r2SCAN run on RuYbCa2O6 (P21/c), at 300 K finished: median free path (heat carriers) = 38 nm, median speed (heat carriers) = 3.2 km/s, median lifetime (heat carriers) = 8.6 ps
r2SCAN+rVV10 run on Bi2Sn3PtCa3 (P-62m) finished: permittivity at 633 nm (ε1) = 3.7, permittivity at 633 nm (ε2) = 17
r2SCAN run on Zn6AuRhBa2 (Fm-3m) finished: states at the Fermi level = 0.40 per eV per atom
PET-OMat-S (machine-learned potential) run on CdZn4S2Se3 (R3m) finished: shear modulus (Hill average) = 25.64 GPa, Young's modulus (Hill average) = 66.85 GPa, elastic constant C11 = 95.62 GPa, elastic constant C12 = 38.50 GPa, elastic constant C13 = 33.50 GPa, elastic constant C33 = 108.5 GPa
r2SCAN run on Sc2BiO (P4/nmm) finished: shear modulus = 38 GPa, Young's modulus = 100 GPa
r2SCAN + spin-orbit coupling run on Ag2GeO3 (P212121), valence-band holes (remark: The undoped crystal's own electrons and holes change the coefficient by 10 μV/K or more up to 10¹⁹ per cm³ at 600 K and up to 10²⁰ at 900 K, and the second set's often at heavier doping and lower temperature too. Those values, of which some even have their sign reversed, hang on the gap, and on giving electrons and holes the same relaxation time. r2SCAN usually makes a gap too narrow. HSE06 gives these bands a gap of 1.29 eV) finished: Seebeck coefficient at 300 K (doping 1e+18 per cm³) = 599 μV/K, Seebeck coefficient at 300 K (doping 1e+19 per cm³) = 403 μV/K, Seebeck coefficient at 300 K (doping 1e+20 per cm³) = 213 μV/K, Seebeck coefficient at 300 K (doping 1e+21 per cm³) = 70 μV/K
HSE06 + spin-orbit coupling run on Bi3InO7 (C2221), holes finished: highest power factor over relaxation time (300 K) = 27 ×10¹⁰ W/(m K² s), highest power factor over relaxation time (600 K) = 40 ×10¹⁰ W/(m K² s), highest power factor over relaxation time (900 K) = 41 ×10¹⁰ W/(m K² s)
r2SCAN + spin-orbit coupling run on ScPSe2S2 (P-1), valence-band holes finished: highest power factor over relaxation time (300 K) = 11 ×10¹⁰ W/(m K² s), highest power factor over relaxation time (600 K) = 16 ×10¹⁰ W/(m K² s), highest power factor over relaxation time (900 K) = 19 ×10¹⁰ W/(m K² s)
r2SCAN run on Au2NdSi2 (I4/mmm) finished: formation energy = -0.66 eV/atom
r2SCAN run on Hf2Si2AsTe (Pmna) finished: density = 8.91 g/cm³, energy above competing phases = 45 meV/atom, states at Fermi level = 0.32 per eV per atom
r2SCAN run on Ir2Y3Si3 (Cmcm) finished: states at the Fermi level per eV per atom of its element (Y 4d) = 0.52, states at the Fermi level per eV per atom of its element (Ir 5d) = 0.54, states at the Fermi level per eV per atom of its element (Si 3p) = 0.24
r2SCAN run on Sn2Na3ClF6 (R-3c) finished: rms displacement along one axis at 298 K (Na) = 0.144 Å, rms displacement along one axis at 298 K (Sn) = 0.137 Å, rms displacement along one axis at 298 K (Cl) = 0.195 Å, rms displacement along one axis at 298 K (F) = 0.151 Å